DFT results

When monoclinic Gd1 Na1 O12 P4 (space group P2_1/c) is calculated with r2SCAN, the volume magnetization μ_0M is 0.35 T.